formula	symmetry	system	method	remark	result
tetragonal Nb8PdGe2Sb4	I-42m, No. 121	-	r2SCAN	-	principal EFG component Vzz at the Sb site 5.76 ×10²¹ V/m²; quadrupole asymmetry parameter for antimony 0.36; magnitude of the Sb quadrupole coupling constant 75.6 MHz; Sb NQR frequency ν_NQR (highest line) 22.1 MHz
cubic CaYPdAu	F-43m, No. 216	-	r2SCAN	-	DOS(EF) 0.55 per eV per atom
monoclinic AuSbAs2	C2/m, No. 12	-	r2SCAN	-	formation enthalpy 0.0 eV per atom
Ti4InPN2	P-6m2	-	r2SCAN	-	modulus of rigidity (G) 114 GPa; Young's modulus 280 GPa; ν 0.23; ρ_calc 5.72 g cm⁻³; inverse volume compressibility 171 GPa; universal elastic anisotropy (AU) 0.05
V4InGeN2	P-6m2	-	r2SCAN	-	normalized volume derivative of the magnetic moment, (V/M)(dM/dV) 3.21; inverse volume compressibility 142 GPa
orthorhombic Ba2Sn	Pnma, No. 62	-	r2SCAN with HSE06 band edges	-	p-type doping limit above the VBM -0.35 eV
hexagonal PrPdZn	P-62m, No. 189	-	r2SCAN	-	reflectivity for light of wavelength 450 nm 48 %; reflectivity for light of wavelength 550 nm 56 %; reflectivity for light of wavelength 633 nm 56 %; reflectivity for light of wavelength 650 nm 57 %
cubic CuAl2O4	Fd-3m, No. 227	-1% uniaxial strain along [001]	r2SCAN+SOC	-	maximum on-site orbital magnetic moment (absolute value) 0.110 μB
monoclinic Na2SrI2Br2	C2/m, No. 12	-	r2SCAN+rVV10	-	E_hull 75 meV/atom; E_coh per atom 3.25 eV per atom; ρ_calc 3.74 g cm⁻³; ΔHf (incl. SOC) -1.799 eV per atom
monoclinic HgZnS2	Cm, No. 8	Hg self-interstitial	HSE06	further charges may be stable	(2+/1+) double donor level above the valence band 1.49 eV; (2+/1+) double donor level below the conduction band 0.04 eV; (1+/0) donor level above the valence band 1.52 eV; (1+/0) donor level below the conduction band 0.00 eV
monoclinic K3CaHP2O8	C2/m, No. 12	-	r2SCAN	-	bulk elastic modulus 58 GPa
MoSi2/Si(100) Schottky junction, with Pd segregated at the interface	-	-	r2SCAN	-	interface energy E_int 1.44 J/m2